First-principles data

r2SCAN meta-GGA predicts that a (11-20) film of BaPdAgZn (about 9 Å thick) has a calculated band gap of 0.00 eV.

DFT-LDA predicts that cubic iron disulfide (at 10 GPa) has a calculated band gap of 0.16 eV.

HSE06 hybrid DFT predicts that (C8H14N2)Cl2 in P-1 has a calculated band gap of 4.95 eV.

HSE06 hybrid DFT predicts that Au9LaZn3 in C2/m has a calculated band gap of 0.00 eV.

DFT-LDA gives Ga4NSb3 in Pmm2 a calculated band gap of 0.00 eV.

HSE06 hybrid DFT predicts that AuCl6TlV in P1 has a calculated band gap of 1.68 eV.

HSE06 hybrid DFT predicts that B2MnO6Sr in R-3 has a calculated band gap of 3.70 eV.

HSE06 hybrid DFT gives AuNbTiZr in Cmm2 a calculated band gap of 0.00 eV.